Calculated properties

We ran linear response in LDA on cubic HfNi4Pd [#216] and found that its largest Stoner product is 0.74.